Simulation summary

Q: What does r2SCAN with spin–orbit coupling give for positive charge carriers (holes) in marcasite-type FeP2 in Pnnm, #58 (remark: The undoped crystal's own electrons and holes change the coefficient by 10 μV/K or more up to 10¹⁹ per cm³ at 600 K and up to 10²⁰ at 900 K, and the second set's often at heavier doping and lower temperature too. Those values, of which some even have their sign reversed, hang on the gap, and on giving electrons and holes the same relaxation time. r2SCAN usually makes a gap too narrow. HSE06 gives these bands a gap of 1.54 eV)?
A: The thermoelectric power (TEP) at 600 K with doping of 1e+18 per cubic centimetre is 113 uV/K, the thermoelectric power (TEP) at 600 K with doping of 1e+19 per cubic centimetre is 610 uV/K, the thermoelectric power (TEP) at 600 K with doping of 1e+20 per cubic centimetre is 442 uV/K and the thermoelectric power (TEP) at 600 K with doping of 1e+21 per cubic centimetre is 253 uV/K.

Q: What does r2SCAN+rVV10 give for smirnite (Bi2O2(TeO3))?
A: The slope of ω(P) for the highest-energy phonon is 2.6 cm-1/GPa, the mode Grüneisen parameter γ of the highest optical phonon is 0.18, the minimum mode Grüneisen parameter for frequencies at or above 50 cm-1 is -0.4 and the bulk modulus B is 54 GPa.

Task: estimate the r2SCAN+U result for AgNiIrF6 in P-31c, #163.
Answer: ω_max 529 cm^-1, average phonon wavenumber 268 cm^-1, Debye temperature θD from the average phonon frequency 515 K, largest gap in the vibrational density of states (VDOS) 58 cm^-1, vibrational energy at 0 K 49.9 meV atom⁻¹ and specific isochoric heat capacity cv at T = 298 K 0.401 J g⁻¹ K⁻¹

Q: What does CHGNet 0.3.0 (machine-learned potential) give for hexagonal close-packed Mg (uniaxially strained by -3.6% along [11-20], zero transverse strain)?
A: The energy difference ΔE with respect to the unstrained lattice is 4.566 meV atom⁻¹ and the uniaxial stress σ (positive in tension) is -1.811 GPa.

Task: estimate the r2SCAN+U result for ordered Na0.5Li0.5NiF3 in R3, #146.
Answer: volume per atom 10.9 Å3/atom

Q: What does r2SCAN+D4 give for Sr5SSe4 in I4/mmm (at 2 GPa)?
A: The theoretical electronic band gap is 2.59 eV.

Task: estimate the r2SCAN+rVV10 result for FeNb4S8 in C2/m.
Answer: theoretical electronic band gap 0.00 eV

Task: estimate the DFT (r2SCAN) result for HfTaCN in R3m, #160.
Answer: volume per atom 11.4 Å3/atom

Q: What does r2SCAN+rVV10 give for Zn(IO3)2·2H2O in P-1, #2?
A: The C24 is 6.0 GPa, the C25 is -2.5 GPa, the C26 is -6.5 GPa, the C34 is 8.2 GPa, the C35 is -10.9 GPa and the C36 is -4.3 GPa.

Q: What does r2SCAN with HSE06's shift give for glassy Si0.76Y0.24O1.88 (remark: a learned potential made the glass)?
A: The theoretical optical band gap (Tauc) is 6.574 eV and the refractive index at a wavelength of 633 nm is 1.596.

Q: What does DFT (r2SCAN) give for ordered Hf0.75Ti0.25Sb0.5As0.5 in P3m1, #156?
A: The unscreened free-carrier plasma energy ħω_p is 2.33 eV, the smallest eigenvalue of the unscreened plasma frequency tensor is 1.88 eV, the first (lowest) plasmon energy is 18.64 eV, the opaque-surface solar absorptance α_sol is 48 %, the VLT (10 nm film) is 26 % and the hyperbolic bandwidth is 0.00 eV.

Q: What does r2SCAN+rVV10 and r2SCAN give for ordered W0.5Mo0.5TeSe in P-6m2, #187?
A: The maximum longitudinal piezoelectric modulus e is 0.15 C m⁻², the longitudinal piezoelectric d constant maximised over direction is 1.2 pC/N, the highest shear-mode piezoelectric charge coefficient is 2.4 pC/N, the magnitude of the hydrostatic piezoelectric coefficient dh is 0.0 pC/N, the max. longitudinal piezo voltage constant g is 7.3 mV m/N and the maximum thickness-mode electromechanical coupling coefficient k_t² is 0.1 %.

Q: What does PET-OMat-S (machine-learned potential) give for Cs2Mg2CuAgSe4 in C2/m (remark: doubtful: the cell and its end members may not have kept one structure)?
A: The ΔH_mix relative to CsMgCuSe2 (Cmme) and CsMgAgSe2 (Cmme) is -0.776 meV atom⁻¹.

Task: estimate the DD-RSH-CAM result for a F_S center in AlPS4 in P-42c, #112.
Answer: charge-state transition level (+1/0) referenced to the VBM 1.28 eV, donor ionization energy (+1/0) 3.46 eV, acceptor ionization energy (0/-1) 2.50 eV and charge-state transition level (0/-1) under the CBM 2.24 eV

Task: estimate the HSE06+D3 result for Ta2Se5 in Pmmn, #59 ((001) in-plane biaxial strain of -2%).
Answer: CBM effective mass 0.43 mₑ

Task: estimate the r2SCAN shifted to the HSE06 gap result for Sr2WO5 in Pnma, #62.
Answer: refractive index na at 589 nm 2.07, b-axis refractive index at 589 nm 2.11 and refractive index n in the crystallographic c direction at λ = 589 nm 2.10

Task: estimate the r2SCAN+rVV10 result for I-42d MgGeP2(001) on F-43m CdS(100).
Answer: smallest cross-interface atomic separation 2.35 Å

Task: estimate the DFT (r2SCAN) result for La8Co2In in C2/m, #12.
Answer: average local spin moment of cobalt inside atom-centered spheres 0.45 μ_B

Task: estimate the DFT (r2SCAN) result for LaPd5As2 in Immm, #71.
Answer: La 5d partial density of states at the Fermi level per eV per La atom 0.50, La 4f partial density of states at the Fermi level per eV per La atom 0.091, Pd 4d partial density of states at the Fermi level per eV per Pd atom 0.43, As 4s partial density of states at the Fermi level per eV per As atom 0.037 and As 4p partial density of states at the Fermi level per eV per As atom 0.56

Task: estimate the DFT (r2SCAN) result for Zr6O11 in Pmm2, #25.
Answer: electron effective mass along [010] 1.1 mₑ and electron effective mass along a 1.3 mₑ

Task: estimate the DFT (r2SCAN) result for Y4GaSn3 in Pmm2, #25.
Answer: heat of formation -0.83 eV/atom

Q: What does DFT (r2SCAN) give for FeHf4S8 in C2/m?
A: The per-atom electron population of the occupied Fe(3d) states is 6.6, the occupied Fe 3d band centre relative to EF is -2.86 eV, the per-atom electron population of the occupied Hf(5d) states is 2.7, the per-atom electron population of the occupied S(3p) states is 4.6 and the occupied S 3p band centre relative to EF is -4.38 eV.

Q: What does DFT (r2SCAN) give for Ca2P6O17 in P21, #4?
A: The convex hull distance ΔE_hull is 3 meV atom⁻¹, the cohesive energy is 5.47 eV/atom and the mass per unit volume is 2.37 g/cm^3.

Task: estimate the r2SCAN with spin–orbit coupling result for Rb2PtI6 in Fm-3m.
Answer: magnitude of the valence-band spin splitting 0.00 meV, spin-splitting coefficient αVB 0.00 eV Å, SOC-induced conduction-band spin splitting 0.00 meV and conduction-band spin-splitting coefficient α 0.00 eV Å